Computed values

Ge(NH2)2F2 in C2/m was studied in HSE06, where its calculated least direct gap equals 5.80 eV and its calculated band gap with spin-orbit coupling equals 5.75 eV.

Co2Pd in I4/mmm was studied in r2SCAN, where its bulk modulus equals 189 GPa.